Computed values

tetragonal CoNi4Al5 (space group P4/mmm) by r²SCAN → magnetisation 0.064 T, spin polarisation at Fermi level 8 %